r2SCAN+rVV10 run on K2ZrTe3 in #14 finished: formation energy = -1.21 eV per atom